crystal & symmetry & theory & result \\
\hline
monoclinic Ta6W & C2/m & r2SCAN & mean Bader basin volume (Ta) 17.4 Å³; mean Bader basin volume (W) 19.8 Å³ \\
cubic P4SiSr4 & P-43n & r²SCAN+rVV10 & mean Bader basin volume (Sr) 20.0 Å³; mean Bader basin volume (Si) 9.0 Å³; mean Bader basin volume (P) 37.4 Å³ \\